Simulation summary

Bi2 Cd1 Ge1 (space group I-42d, #122); r²SCAN; min. optical phonon freq. at Γ (imag. as negative): 14.66 cm^-1
YScO2 (space group R-3m); r²SCAN; min. optical phonon freq. at Γ (imag. as negative): 146.9 cm^-1
NbPtAl2 (space group P4/mmm), +1.5% uniaxial strain along [001]; optB88-vdW; min. optical phonon freq. at Γ (imag. as negative): 69.03 cm^-1
BaTaNbO6 (space group Cm), +0.75% uniaxial strain along [001]; GGA-PBEsol; min. optical phonon freq. at Γ (imag. as negative): 81.92 cm^-1; direction-averaged optical dielectric constant: 4.077; long-wavelength refractive index n_∞ averaged over polarisation directions: 2.019